{"formula": "Ra2Ge", "sg": "Pnma", "xc": "Boltzmann equation in r2SCAN", "relative coherence contribution to the lattice thermal conductivity at 300 K (BTE, r2SCAN) [%]": 13.04, "mode-averaged phonon linewidth normalized by frequency at 300 K with the r2SCAN meta-GGA [%]": 3.1}
{"formula": "MgHgSi2As4", "sg": "I-4", "xc": "Boltzmann equation in r2SCAN", "relative coherence contribution to the lattice thermal conductivity at 300 K (BTE, r2SCAN) [%]": 2.51, "max-to-min anisotropy ratio of the phonon thermal conductivity at 300 K from r²SCAN BTE calculations": 1.14, "lattice thermal conductivity along the least conductive direction at 300 K (BTE, r2SCAN) [W/m·K]": 3.24, "⟨Γ/ω⟩ (phonon BTE, r2SCAN, 300 K) [%]": 1.38, "directionally averaged lattice contribution to the thermal conductivity at 300 K (DFT, r2SCAN) [W/m·K]": 3.5}
{"formula": "wurtsalt ZnZrN2", "xc": "Boltzmann equation in r2SCAN", "relative coherence contribution to the lattice thermal conductivity at 300 K (BTE, r2SCAN) [%]": 3.02, "max-to-min anisotropy ratio of the phonon thermal conductivity at 300 K from r²SCAN BTE calculations": 1.12, "lattice thermal conductivity along the least conductive direction at 300 K (BTE, r2SCAN) [W/m·K]": 7.34, "⟨Γ/ω⟩ (phonon BTE, r2SCAN, 300 K) [%]": 3.41, "directionally averaged lattice contribution to the thermal conductivity at 300 K (DFT, r2SCAN) [W/m·K]": 7.9}
{"formula": "CuNbO3", "sg": "C2/m", "xc": "Boltzmann equation in r2SCAN", "relative coherence contribution to the lattice thermal conductivity at 300 K (BTE, r2SCAN) [%]": 28.61, "max-to-min anisotropy ratio of the phonon thermal conductivity at 300 K from r²SCAN BTE calculations": 2.20, "lowest directional κL at 300 K (r2SCAN) [W/m·K]": 1.19, "⟨Γ/ω⟩ (phonon BTE, r2SCAN, 300 K) [%]": 5.95, "r2SCAN BTE lattice thermal conductivity at 300 K, averaged over x, y and z [W/m·K]": 1.74}
{"formula": "Be2PbGeAs4", "sg": "I-4", "xc": "Boltzmann equation in r2SCAN", "relative coherence contribution to the lattice thermal conductivity at 300 K (BTE, r2SCAN) [%]": 0.26, "ratio of the largest to the smallest principal lattice thermal conductivity at 300 K calculated with r2SCAN": 1.23, "lowest directional κL at 300 K (r2SCAN) [W/m·K]": 16.76, "mode-averaged phonon linewidth normalized by frequency at 300 K with the r2SCAN meta-GGA [%]": 0.4, "r2SCAN BTE lattice thermal conductivity at 300 K, averaged over x, y and z [W/m·K]": 19.38}
{"formula": "orthorhombic Li2CdSnS4", "sg": "Pmn2_1", "xc": "Boltzmann equation in r2SCAN+rVV10", "relative coherence contribution to the lattice thermal conductivity at 300 K (BTE, r2SCAN) [%]": 2.05, "max-to-min anisotropy ratio of the phonon thermal conductivity at 300 K from r²SCAN BTE calculations": 2.38, "lattice thermal conductivity along the least conductive direction at 300 K (BTE, r2SCAN) [W/m·K]": 3.13, "⟨Γ/ω⟩ (phonon BTE, r2SCAN, 300 K) [%]": 1.30, "r2SCAN BTE lattice thermal conductivity at 300 K, averaged over x, y and z [W/m·K]": 5.31}
{"formula": "cubic Fe2VAl", "sg": "Fm-3m", "xc": "Boltzmann equation in r2SCAN", "relative coherence contribution to the lattice thermal conductivity at 300 K (BTE, r2SCAN) [%]": 0.16, "max-to-min anisotropy ratio of the phonon thermal conductivity at 300 K from r²SCAN BTE calculations": 1.00, "lattice thermal conductivity along the least conductive direction at 300 K (BTE, r2SCAN) [W/m·K]": 89.94, "mode-averaged phonon linewidth normalized by frequency at 300 K with the r2SCAN meta-GGA [%]": 0.2, "directionally averaged lattice contribution to the thermal conductivity at 300 K (DFT, r2SCAN) [W/m·K]": 89.94, "lab value": "thermal conductivity = 27 W/(m K) (Heusler, 300 K)"}
{"formula": "xenotime-type LuAsO4", "xc": "Boltzmann equation in r2SCAN", "relative coherence contribution to the lattice thermal conductivity at 300 K (BTE, r2SCAN) [%]": 2.95, "ratio of the largest to the smallest principal lattice thermal conductivity at 300 K calculated with r2SCAN": 1.27, "lowest directional κL at 300 K (r2SCAN) [W/m·K]": 9.76, "mode-averaged phonon linewidth normalized by frequency at 300 K with the r2SCAN meta-GGA [%]": 1.4, "r2SCAN BTE lattice thermal conductivity at 300 K, averaged over x, y and z [W/m·K]": 10.65}
{"formula": "tetragonal ZnAl2GeN4", "sg": "I-42m", "xc": "Boltzmann equation in r2SCAN", "relative coherence contribution to the lattice thermal conductivity at 300 K (BTE, r2SCAN) [%]": 0.00, "max-to-min anisotropy ratio of the phonon thermal conductivity at 300 K from r²SCAN BTE calculations": 1.11, "lowest directional κL at 300 K (r2SCAN) [W/m·K]": 74.0, "⟨Γ/ω⟩ (phonon BTE, r2SCAN, 300 K) [%]": 0.40, "r2SCAN BTE lattice thermal conductivity at 300 K, averaged over x, y and z [W/m·K]": 79.11}
{"formula": "ikunolite (Bi4S3)", "xc": "Boltzmann equation in r2SCAN+D4", "relative coherence contribution to the lattice thermal conductivity at 300 K (BTE, r2SCAN) [%]": 14.00, "r2SCAN+vdW average phonon linewidth-to-frequency ratio at 300 K [%]": 5.4}
{"formula": "melilite-type Sr2ZnSi2O7", "xc": "Boltzmann equation in r2SCAN", "relative coherence contribution to the lattice thermal conductivity at 300 K (BTE, r2SCAN) [%]": 15.99, "max-to-min anisotropy ratio of the phonon thermal conductivity at 300 K from r²SCAN BTE calculations": 1.22, "lattice thermal conductivity along the least conductive direction at 300 K (BTE, r2SCAN) [W/m·K]": 2.03, "mode-averaged phonon linewidth normalized by frequency at 300 K with the r2SCAN meta-GGA [%]": 3.3, "r2SCAN BTE lattice thermal conductivity at 300 K, averaged over x, y and z [W/m·K]": 2.34}
{"formula": "Mg2GeO4", "sg": "Fd-3m", "xc": "Boltzmann equation in r2SCAN", "relative coherence contribution to the lattice thermal conductivity at 300 K (BTE, r2SCAN) [%]": 2.01, "max-to-min anisotropy ratio of the phonon thermal conductivity at 300 K from r²SCAN BTE calculations": 1.00, "lattice thermal conductivity along the least conductive direction at 300 K (BTE, r2SCAN) [W/m·K]": 34.27, "⟨Γ/ω⟩ (phonon BTE, r2SCAN, 300 K) [%]": 0.76, "directionally averaged lattice contribution to the thermal conductivity at 300 K (DFT, r2SCAN) [W/m·K]": 34.27}